formula; space group; case; method; remark; result
Tl₂KRbBr₄; P2/m, monoclinic; -; r2SCAN+rVV10; -; "EFG Vzz (Rb) -0.39 ×10²¹ V/m²; asymmetry parameter of the electric field gradient at Rb 0.96; magnitude of CQ(Rb) 1.26 MHz; highest Rb NQR frequency 0.720 MHz; EFG Vzz (K) 0.186 ×10²¹ V/m²; asymmetry parameter of the electric field gradient at K 0.83"
Zn₇Ta₆ (10-11); R-3m, rhombohedral; top layer a half layer of Zn, then 2 Zn; DFT-r2SCAN; -; electron work function 4.45 eV
D019 InTi₃; -; -; DFT-HSE06; -; density of states within about 0.4 eV of the Fermi energy 0.659 states/eV per atom
ZrY₃O₆; R-3, rhombohedral; -; r2SCAN+rVV10; -; net magnetization 0.00 μB/atom
SbBr4; Fd-3m; (111) surface; r2SCAN+rVV10; -; electron work function 5.85 eV
P63/m Ti3Se4(10-10) on Pm-3m NiAl(110); -; -; r2SCAN+rVV10; -; "work of separation W_sep 1.43 J/m²; shortest interatomic distance across the interface 2.40 Å; contact potential difference V_CPD -1.27 eV"
tarapacaite (potassium chromate); -; (001) slab, top layer K, then 2 O, from the bulk band edges; DFT-r2SCAN; -; CBM depth below vacuum 2.48 eV
cubic cesium potassium antimonide; -; -; DFT-r2SCAN; -; average volume per atom 40.3 Å^3/atom
SnSi₂P₃; P1, triclinic; -; vdW-DF3-opt1; -; E_f -0.06 eV per atom
Ta₂SrLi₂O₇; I4/mmm, tetragonal; electron carriers; r2SCAN + spin-orbit coupling; -; "thermoelectric power (TEP) at room temperature with doping of 1e+18 per cubic centimetre -485 μV/K; thermoelectric power (TEP) at room temperature with doping of 1e+19 per cubic centimetre -288 μV/K; thermoelectric power (TEP) at room temperature with doping of 1e+20 per cubic centimetre -108 μV/K; thermoelectric power (TEP) at room temperature with doping of 1e+21 per cubic centimetre -21 μV/K"
SnSrS₂; Cm, monoclinic; hole-type charge carriers; r2SCAN + spin-orbit coupling; The undoped crystal's own electrons and holes change the coefficient by 10 μV/K or more up to 10¹⁸ per cm³ at 900 K, and the second set's often at heavier doping and lower temperature too. Those values hang on the gap, and on giving electrons and holes the same relaxation time. r2SCAN usually makes a gap too narrow. HSE06 gives these bands a gap of 0.82 eV; "peak thermoelectric power factor per relaxation time at room temperature 8.0 ×10¹⁰ W/(m K² s); peak thermoelectric power factor per relaxation time at 600 K 25 ×10¹⁰ W/(m K² s); peak thermoelectric power factor per relaxation time at 900 K 46 ×10¹⁰ W/(m K² s)"
NbLi₅O₅; C2/m, monoclinic; point defect v_O, 4i site, fractional coordinates 0.16, 0, 0.82, growth regime where this defect forms most readily; r2SCAN with HSE06 band edges; further charges may be stable; midgap formation energy -1.79 eV
hexagonal InFeO₃; -; -; r2SCAN+U; -; "percent change in lattice parameter a per 1% change in volume 0.30; Δc/c0 in percent at a ΔV/V0 of 1% 0.39"
Mg₅Ca₃Si₈O₂₄ (010); P1, triclinic; -; DFT-r2SCAN; -; surface energy 1.08 J/m²
NH₄CuPO₄·H₂O; Pmn2₁, orthorhombic; -; r2SCAN+U+rVV10; -; net magnetization 0.07 μB/atom
Hf₂SiC (10-10); P6₃/mmc, hexagonal; -; DFT-r2SCAN; -; surface energy 1.88 J/m²
thortveitite-type yttrium disilicate; -; point defect v_Si; r2SCAN with HSE06 band edges; further charges may be stable; "ZPL energy for hole capture by the -4 charge state 3.51 eV; relaxation energy for hole capture in charge state -4 0.95 eV; mean phonon energy ħω for hole capture at q = -4 42 meV; lower bound on the Huang–Rhys factor S for hole capture in charge state -4 22.6; classical energy barrier for hole capture by multiphonon emission at charge -4 1.74 eV; peak emission energy Eem for hole capture at charge -4 (if radiative) 2.56 eV"
MgPd5P; P4/mmm; -; DFT-r2SCAN; -; "superconducting Tc (mu* = 0.10) 0.00 K; superconducting Tc (mu* = 0.16) 0.00 K"
MnBiGeO₅ (100); C2/c, monoclinic; top layer O, then O and BiMnGeO; r2SCAN+U; -; surface energy 0.75 J/m²
a-InGaZnO₄; -; point defect Ru_In; DFT-HSE06; "this method missed its lab check; a learned potential made the glass; only 3 of 6 sites gave a value; often inside a band"; standard deviation of the vertical +1 → 0 trap level above the valence band edge, taken over sites 0.03 eV
Pd₁₄CrV; P4/mmm, tetragonal; -; DFT-r2SCAN; -; "EFG Vzz (V) -0.82 ×10²¹ V/m²; asymmetry parameter of the electric field gradient at V 0.00; magnitude of CQ(V) 1.03 MHz; highest V NQR frequency 0.220 MHz; EFG Vzz (Cr) 1.47 ×10²¹ V/m²; asymmetry parameter of the electric field gradient at Cr 0.00"
InZnHf₆; P4/mmm, tetragonal; -; DFT-r2SCAN; -; "volume-specific absorption cross-section σ_abs/V of a small sphere in H₂O (400–700 nm) 16 μm²/μm³; volume-specific absorption cross-section σ_abs/V of a small sphere in H₂O (700–1350 nm) 3.8 μm²/μm³"
Cs₂ZrI₆O₁₈; R-3, rhombohedral; -; r2SCAN shifted to the HSE06 gap; -; "direct optical absorption onset E_onset at 1 μm⁻¹ 4.97 eV; computed absorption onset energy minus bandgap 0.22 eV; direct optical absorption onset E_onset at 10 μm⁻¹ 5.00 eV; α_direct at λ = 589 nm 0.00 per μm; ideal PCE at 0.5 μm absorber thickness (direct transitions only) 0.0 %"
Fe2Ga2Te5; C2; -; r2SCAN+rVV10; -; E_f -0.23 eV per atom